Calculated properties

niobium vanadium oxide (NbVO5) (space group Pnma, #62), Zr on the vanadium site (Zr(V)), 1 of 4 replaced by r2SCAN (remark: doubtful) => substitution energy 0.64 eV
lanthanum platinum aluminum boride (La3Pt9AlB2) (space group P-3m1, #164), Sr on the La site (SrLa) (6-fold site), 1 of 6 replaced by r2SCAN => substitution energy 0.80 eV
Pt-Cu compound Pt7Cu (space group Fm-3m, #225), Co on the Cu site (CoCu), 1 of 4 replaced by AM05 (remark: doubtful: it includes the strain energy of another functional's geometry) => substitution energy 0.43 eV
niobium platinum silicide (Nb2PtSi2) (space group P4/mbm, #127), Au on the Pt site (AuPt), 1 of 6 replaced by HSE06 => substitution energy 1.96 eV
tetragonal SrTiO3, Co on the Ti site (CoTi), 1 of 8 replaced by PBEsol (remark: doubtful) => substitution energy 7.39 eV
P2Se (space group P21/m, #11), Sb on the Se site (SbSe), 1 of 8 replaced by r2SCAN+D3(BJ) => substitution energy 0.85 eV
alpha-MoB2 (space group P6/mmm, #191), Li on the Mo site (LiMo), 1 of 18 replaced by rMS-RPBEl (remark: doubtful: it includes the strain energy of another functional's geometry) => substitution energy -1.07 eV
Mg-Y-Ni compound MgY2Ni9 (space group C2/m, #12), La on the Y site (LaY), 1 of 6 replaced by r2SCAN (remark: doubtful: it includes the strain energy of another functional's geometry) => substitution energy 0.50 eV
indium gallium nitride (InGa4N5) (space group Imm2, #44), P on the N site (PN) (next to 2 Ga and 2 In), 1 of 15 replaced by LDA (remark: doubtful: it includes the strain energy of another functional's geometry) => substitution energy 2.10 eV
K-Na-Tl compound K8Na3Tl13 (space group R-3m, #166), Sr on the K site (SrK) (12-fold site), 1 of 8 replaced by HSE06 (remark: doubtful: it includes the strain energy of another functional's geometry) => substitution energy -0.44 eV
Mg-Rh compound MgRh2 (space group Fd-3m, #227), Ir on the Rh site (IrRh), 1 of 16 replaced by HSE06 => substitution energy 0.19 eV
SrMgAlSn2 (space group I-4m2), Sb substituting for Sn, 1 in 10 by r2SCAN => substitution energy -0.44 eV
zirconium iridium platinum silicide (Zr2Ir3PtSi4) (space group C222, #21), Hf on the Zr site (HfZr), 1 of 6 replaced by r2SCAN-L (remark: doubtful: it includes the strain energy of another functional's geometry) => substitution energy 0.45 eV
Mg-W-Pt compound MgWPt2 (space group P4/mmm, #123), Pb on the Mg site (PbMg), 1 of 8 replaced by r2SCAN+SOC (remark: doubtful) => substitution energy 2.09 eV
B1 InAs, Te on the As site (TeAs), 1 of 16 replaced by r2SCAN => substitution energy -0.44 eV
Zr-Ti-Zn compound ZrTiZn4 (space group F-43m, #216), Ni on the Zn site (NiZn), 1 of 16 replaced by PBEsol => substitution energy -0.19 eV
Hg2GeSiAs4 (space group I-4, #82), Ga on the Hg site (GaHg) (site 1 of 2), 1 of 8 replaced by PBEsol (remark: doubtful) => substitution energy -0.26 eV
SrTaNO2 (space group P4mm, #99), P on the N site (PN), 1 of 6 replaced by r2SCAN => substitution energy 2.20 eV
cinnabar-type HgSe, Ge on the Hg site (GeHg), 1 of 12 replaced by rVV10 => substitution energy 0.17 eV
titanium tin bismuth nitride (Ti4SnBiN2) (space group P-6m2, #187), Sb on the Bi site (SbBi), 1 of 4 replaced by rev-vdW-DF2 (remark: doubtful: it includes the strain energy of another functional's geometry) => substitution energy -0.65 eV
LaScTl2Se4 (space group P2/m), Cd substituting for Sc, 1 in 4 by PBEsol => substitution energy 3.69 eV
gallium aluminum phosphide (GaAl2P3) (space group P3m1, #156), Ge on the Ga site (GeGa) (site 2 of 2), 1 of 8 replaced by r2SCAN => substitution energy 1.79 eV
A15 V3Sn, Mo on the vanadium site (Mo(V)), 1 of 24 replaced by r2SCAN => substitution energy -0.07 eV
Ba-Au-Ag-Sn compound Ba2AuAg3Sn4 (space group P-4m2, #115), In on the Au site (InAu), 1 of 4 replaced by PBEsol => substitution energy 0.17 eV
MgAg2AsS4 (space group I-4, #82), Cd on the Ag site (CdAg) (site 2 of 2), 1 of 8 replaced by r2SCAN => substitution energy -1.22 eV
kotulskite (PdTe), P on the Te site (PTe), 1 of 16 replaced by r2SCAN+SOC (remark: doubtful: it includes the strain energy of another functional's geometry) => substitution energy 0.52 eV
Rb2IrO2F4 (space group C2/m, #12), N on the O site (NO), 1 of 8 replaced by r2SCAN+rVV10 (remark: doubtful: it includes the strain energy of another functional's geometry) => substitution energy 2.80 eV
yttrium aluminum oxide (Y3AlO6) (space group Cmc21, #36), Cd on the Al site (CdAl), 1 of 4 replaced by r2SCAN => substitution energy 7.47 eV
Mg-Au-Sn compound Mg4Au2Sn (space group R-3m, #166), Pb on the Sn site (PbSn), 1 of 4 replaced by MACE-MPA-0 (machine-learned potential) => substitution energy 0.27 eV
BiAlF6 (space group R-3), Sn substituting for Bi, 1 in 4 by PBEsol => substitution energy 0.97 eV
SiC (space group P3m1, #156), B on the C site (BC) (site 5 of 5), 1 of 20 replaced by PBEsol (remark: doubtful) => substitution energy 2.03 eV
Pb3SnS2Se2 (space group Pmm2, #25), As on the Se site (AsSe) (next to 6 Pb), 1 of 8 replaced by TM (remark: doubtful: it includes the strain energy of another functional's geometry) => substitution energy 1.51 eV